AgIn5 (space group P-62m, #189); DFT-HSE06 (remark: doubtful: it relaxed to a cell whose proportions differ from the given one's by over 8%); unit-cell volume 150.5 Å³; number of formula units Z 1
Ca4Zr3PbO12 (space group Im-3m, #229); WC; unit-cell volume 556.1 Å³; number of formula units Z 2
Al8N5P3 (space group P3m1, #156); HISS; unit-cell volume (Z = 1) 215.6 Å³
Pd2S (space group P-43m); r2SCAN+rVV10; unit-cell volume (Z = 14) 705.2 Å³; volume per atom 16.79 Å³
Sc2B (space group R-3m); DFT-r2SCAN; unit-cell volume (hexagonal axes, Z = 6) 310.9 Å³
Pb4CdTe5 (space group R-3m, #166); DFT-PBEsol; unit-cell volume (hexagonal axes, Z = 3) 960.8 Å³
RhSi4 (space group P3_121, #152); DFT-r2SCAN; unit-cell volume 228.3 Å³; number of atoms in the cell 15
Ti6HfAl (space group P-6m2, #187); r2SCAN+SOC; unit-cell volume 141.5 Å³; number of atoms in the cell 8
Ti5Nb3SnO (space group C222_1, #20); DFT-PBEsol; unit-cell volume 637.6 Å³; number of atoms in the cell 40
C15 LaIr2; DFT-PBEsol; unit-cell volume (Z = 8) 446.0 Å³
BaPb3F8 (space group Pm-3m, #221); DFT-r2SCAN; unit-cell volume (12 atoms) 214.7 Å³
In31TcO32 (space group P4mm, #99); DFT-r2SCAN; unit-cell volume (Z = 1) 1167 Å³
Sn3Se2Te (space group P-3m1, #164); DFT (LDA); unit-cell volume (6 atoms) 162.2 Å³
Sn3PtSSe7 (space group Cm, #8); rVV10; unit-cell volume (24 atoms) 606.2 Å³; volume per atom 25.26 Å³
ScAgCd (space group I4mm, #107); r2SCAN+rVV10; unit-cell volume 117.2 Å³; number of atoms in the cell 6
KRuAlH6 (space group P312, #149); DFT-r2SCAN; unit-cell volume 101.9 Å³; number of atoms in the cell 9
LaY (space group R-3m, #166); DFT-r2SCAN; unit-cell volume (hexagonal axes) 423.5 Å³; number of atoms in the cell 12
Sr2Ta2O7 (space group C2/m, #12); SevenNet-l3i5 (machine-learned potential); unit-cell volume 402.6 Å³; number of formula units Z 2
BaSrZrSnO6 (space group I4/mmm, #139); rigid-ion Morse (force field); unit-cell volume (Z = 4) 567.7 Å³
GePS (space group Pnna); r2SCAN+rVV10; unit-cell volume 538.8 Å³; number of atoms in the cell 24; volume per atom 22.45 Å³
AcZnAsO (space group P4/nmm, #129); PET-MAD-S 1.6 (machine-learned potential); unit-cell volume 161.7 Å³; number of atoms in the cell 8
Hf7Zr(CN2)16 (space group C2, #5); r2SCANh; unit-cell volume (112 atoms) 1808 Å³
HfRh2In (space group Fm-3m); PET-OMAD-S (machine-learned potential); unit-cell volume (Z = 4) 262.2 Å³; volume per atom 16.39 Å³
V2OTeI2 (space group Pmm2); rev-vdW-DF2; unit-cell volume (6 atoms) 135.2 Å³
Pb2SeTe (space group P4/mmm, #123); DFT-PBEsol; unit-cell volume 124.3 Å³; number of formula units Z 1; volume per atom 31.07 Å³
GaAlTe3 (space group R3c); DFT-r2SCAN; unit-cell volume (hexagonal axes) 823.4 Å³; number of formula units Z 6
Cd2Hg2STe3 (space group P3m1, #156); TPSSh; unit-cell volume 267.1 Å³; number of atoms in the cell 8
wurtzite InAs (space group P6_3mc, #186); GFN1-xTB (tight binding); unit-cell volume (Z = 2) 112.4 Å³; volume per atom 28.11 Å³
PtGe (space group P2_13, #198); MACE-MPA-0 (machine-learned potential); unit-cell volume (Z = 4) 132.7 Å³
L10 FeNi; CHGNet 0.3.0 (machine-learned potential); unit-cell volume (Z = 1) 22.38 Å³; volume per atom 11.19 Å³
C24H42As2Cl2Pd (space group P-1, #2); r2SCAN+rVV10; unit-cell volume 653.9 Å³; number of atoms in the cell 71
Ba2RhPd (space group R3m, #160); PET-OMAD-S (machine-learned potential); unit-cell volume (hexagonal axes) 445.2 Å³; number of atoms in the cell 12; volume per atom 37.10 Å³